We ran DFT (r2SCAN) on TaNbP (Pnma, orthorhombic) and found that its ωp is 4.06 eV, its rms Fermi velocity ⟨v_F²⟩^(1/2) is 4.43 ×10⁵ m/s, its product of electrical resistivity ρ and carrier mean free path λ is 14.5 ×10⁻¹⁶ Ω m², its smallest principal plasma frequency is 3.54 eV, its maximum plasma frequency is 4.78 eV and its resistivity × MFP along the best axis is 11.3 ×10⁻¹⁶ Ω m². We ran DFT (r2SCAN) on Ag5Au2Zn4 (C2/m) and found that its ωp is 7.56 eV, its rms Fermi velocity ⟨v_F²⟩^(1/2) is 12.3 ×10⁵ m/s, its product of electrical resistivity ρ and carrier mean free path λ is 10.9 ×10⁻¹⁶ Ω m², its smallest principal plasma frequency is 6.92 eV, its maximum plasma frequency is 7.89 eV and its resistivity × MFP along the best axis is 10.1 ×10⁻¹⁶ Ω m². We ran DFT (r2SCAN) on Sc3CoAs2 (Pnma, orthorhombic) and found that its ωp is 0.99 eV, its rms Fermi velocity ⟨v_F²⟩^(1/2) is 1.43 ×10⁵ m/s, its product of electrical resistivity ρ and carrier mean free path λ is 80.3 ×10⁻¹⁶ Ω m², its smallest principal plasma frequency is 0.96 eV, its maximum plasma frequency is 1.03 eV and its resistivity × MFP along the best axis is 77.3 ×10⁻¹⁶ Ω m². When Ca2PdPt4Sb3 (P-4m2) is calculated with DFT (r2SCAN), the ωp is 4.08 eV, the rms Fermi velocity ⟨v_F²⟩^(1/2) is 5.37 ×10⁵ m/s, the product of electrical resistivity ρ and carrier mean free path λ is 16.5 ×10⁻¹⁶ Ω m², the smallest principal plasma frequency is 2.61 eV, the maximum plasma frequency is 4.64 eV and the resistivity × MFP along the best axis is 12.9 ×10⁻¹⁶ Ω m². We ran DFT (r2SCAN) on Y5InGe2 (I4/mcm, tetragonal) and found that its ωp is 1.92 eV, its rms Fermi velocity ⟨v_F²⟩^(1/2) is 2.77 ×10⁵ m/s, its product of electrical resistivity ρ and carrier mean free path λ is 39.3 ×10⁻¹⁶ Ω m², its smallest principal plasma frequency is 1.61 eV, its maximum plasma frequency is 2.06 eV and its resistivity × MFP along the best axis is 35.2 ×10⁻¹⁶ Ω m². We ran DFT (r2SCAN) on YAgZn3 (Cmcm, orthorhombic) and found that its ωp is 4.91 eV, its rms Fermi velocity ⟨v_F²⟩^(1/2) is 5.58 ×10⁵ m/s, its product of electrical resistivity ρ and carrier mean free path λ is 12.3 ×10⁻¹⁶ Ω m², its smallest principal plasma frequency is 4.31 eV, its maximum plasma frequency is 5.32 eV and its resistivity × MFP along the best axis is 10.5 ×10⁻¹⁶ Ω m². When Ca3Rh2As2 (Pbcm, orthorhombic) is calculated with DFT (r2SCAN), the ωp is 2.26 eV, the rms Fermi velocity ⟨v_F²⟩^(1/2) is 4.00 ×10⁵ m/s, the product of electrical resistivity ρ and carrier mean free path λ is 41.0 ×10⁻¹⁶ Ω m², the smallest principal plasma frequency is 0.88 eV, the maximum plasma frequency is 3.36 eV and the resistivity × MFP along the best axis is 19.8 ×10⁻¹⁶ Ω m². When Fe2IrZn (P4/mmm, tetragonal) is calculated with DFT (r2SCAN), the ωp is 5.56 eV, the rms Fermi velocity ⟨v_F²⟩^(1/2) is 5.86 ×10⁵ m/s, the product of electrical resistivity ρ and carrier mean free path λ is 10.9 ×10⁻¹⁶ Ω m², the smallest principal plasma frequency is 4.78 eV, the maximum plasma frequency is 5.91 eV and the resistivity × MFP along the best axis is 9.84 ×10⁻¹⁶ Ω m². When FeAu2 (C2/m, monoclinic) is calculated with DFT (r2SCAN), the ωp is 4.50 eV, the rms Fermi velocity ⟨v_F²⟩^(1/2) is 5.11 ×10⁵ m/s, the product of electrical resistivity ρ and carrier mean free path λ is 13.5 ×10⁻¹⁶ Ω m², the smallest principal plasma frequency is 3.22 eV, the maximum plasma frequency is 5.51 eV and the resistivity × MFP along the best axis is 9.16 ×10⁻¹⁶ Ω m². When Ti2Ta3B6 (Cmmm, orthorhombic) is calculated with DFT (r2SCAN), the ωp is 3.61 eV, the rms Fermi velocity ⟨v_F²⟩^(1/2) is 4.98 ×10⁵ m/s, the product of electrical resistivity ρ and carrier mean free path λ is 20.3 ×10⁻¹⁶ Ω m², the smallest principal plasma frequency is 2.98 eV, the maximum plasma frequency is 4.35 eV and the resistivity × MFP along the best axis is 14.8 ×10⁻¹⁶ Ω m². When LaPdZn11 (C2/m, monoclinic) is calculated with DFT (r2SCAN), the ωp is 4.79 eV, the rms Fermi velocity ⟨v_F²⟩^(1/2) is 6.45 ×10⁵ m/s, the product of electrical resistivity ρ and carrier mean free path λ is 15.2 ×10⁻¹⁶ Ω m², the smallest principal plasma frequency is 4.16 eV, the maximum plasma frequency is 5.56 eV and the resistivity × MFP along the best axis is 12.6 ×10⁻¹⁶ Ω m². When La6GaAl2 (Immm, orthorhombic) is calculated with DFT (r2SCAN), the ωp is 1.65 eV, the rms Fermi velocity ⟨v_F²⟩^(1/2) is 1.70 ×10⁵ m/s, the product of electrical resistivity ρ and carrier mean free path λ is 33.7 ×10⁻¹⁶ Ω m², the smallest principal plasma frequency is 1.42 eV, the maximum plasma frequency is 1.78 eV and the resistivity × MFP along the best axis is 30.3 ×10⁻¹⁶ Ω m².